Computed values

With r2SCAN, we obtain for Li2Th(CN2)3 (space group P6322) a magnetic moment per formula unit of 0.00 μB.
With r²SCAN+U, we obtain for Cs2MnF4 (space group I4/mmm) a magnetic moment per formula unit of 0.00 μB.
Calculations on NaTi7N8 (space group Fm-3m) with r2SCAN yield a magnetic moment per formula unit of 0.00 μB.
Calculations on FeSi2P4 (space group Cm) with r²SCAN+rVV10 yield a magnetic moment per formula unit of 0.00 μB.
Calculations on PrNiIn4 (space group Cmcm) with r2SCAN (remark: 4f moments left out) yield a magnetic moment per formula unit of 0.00 μB.
Calculations on Mn5ZnN2 (space group Cmmm) with r2SCAN yield a magnetic moment per formula unit of 0.00 μB.
With r²SCAN+U, we obtain for o-lutetium manganite a magnetic moment per formula unit of 4.0 μB.
With TASK, we obtain for IrCoZn2 (space group P4/mmm) (remark: another spin order may be lower) a magnetic moment per formula unit of 1.52 μB.
Calculations on Ba2CaP2 (space group Cmcm) with r²SCAN+rVV10 yield a magnetic moment per formula unit of 0.00 μB.
Calculations on HgZn3S4 (space group Pmn21) with r²SCAN+rVV10 yield a magnetic moment per formula unit of 0.00 μB.
With PBE+U, we obtain for GdAu4Al8Si (space group I4/mmm) a magnetic moment per formula unit of 0.00 μB.
With r2SCAN, we obtain for MnRhF6 (space group R-3) (remark: not the ground state) a magnetic moment per formula unit of 4.0 μB.
Calculations on Mn2SeSO8 (space group Amm2) with BLYP+U (remark: another spin order may be lower) yield a magnetic moment per formula unit of 10.00 μB.
With r²SCAN+rVV10, we obtain for NaFeO6I (space group P312) a magnetic moment per formula unit of 2.00 μB.
Calculations on YCoSb2 (space group P4/nmm) with optB88-vdW (remark: other calculations of this phase find no net moment) yield a magnetic moment per formula unit of 0.86 μB.
With r²SCAN+rVV10, we obtain for BeSi2Sb2 (space group I41/amd) a magnetic moment per formula unit of 0.00 μB.
Calculations on Zn5Te4Se (space group Imm2) with r²SCAN+rVV10 yield a magnetic moment per formula unit of 0.00 μB.
Calculations on SiB2S3 (space group Im-3) with r2SCAN yield a magnetic moment per formula unit of 0.00 μB.
Calculations on BaGa2Ge2O8 (space group C2/c) with r2SCAN yield a magnetic moment per formula unit of 0.00 μB.
With r²SCAN+U, we obtain for Na3Mn2O5 (space group P-1) (remark: the magnetic order is undecided) a magnetic moment per formula unit of 7.0 μB.
With r2SCAN, we obtain for CaMnTe2 (space group P4/nmm) a magnetic moment per formula unit of 0.00 μB.
Calculations on chalcopyrite-type NaPN2 with HSE06 yield a magnetic moment per formula unit of 0.00 μB.
With PBE+U, we obtain for LiFeNO4 (space group P212121) a magnetic moment per formula unit of 0.00 μB.
Calculations on MnV(PO4)2 (space group P21/m) with r²SCAN+U yield a magnetic moment per formula unit of 6.0 μB.
Calculations on Mg4Sc4CoNi (space group Cmmm) with PBEsol yield a magnetic moment per formula unit of 0.21 μB.
Calculations on UCrP (space group P21/m) with r2SCAN yield a magnetic moment per formula unit of 0.00 μB.
Calculations on SrCuF4 (space group I4/mcm) with LDA (remark: other calculations of this phase find no net moment) yield a magnetic moment per formula unit of 1.00 μB.
With r2SCAN, we obtain for K2Li3Sb (space group P-3m1) a magnetic moment per formula unit of 0.39 μB.
With r²SCAN+rVV10, we obtain for Ho2O2(CN2) (space group P-3m1) (remark: 4f moments left out) a magnetic moment per formula unit of 0.00 μB.
Calculations on YS2 (yttrium disulfide) (space group C2/m) with r²SCANh yield a magnetic moment per formula unit of 0.00 μB.
Calculations on LiMg2 (space group I4/mmm) with r2SCAN yield a magnetic moment per formula unit of 0.00 μB.
Calculations on CoAsS (cobalt sulfarsenide) (space group P213) with PBE yield a magnetic moment per formula unit of 0.00 μB.